Computed values

With r²SCAN with the gap of HSE06, with independent particles, we obtain for pseudowollastonite-type SrSiO$_{3}$ a largest principal value of the long-wavelength refractive index n$_{∞}$ of 1.63 and an effective single-oscillator energy of 13.1 eV.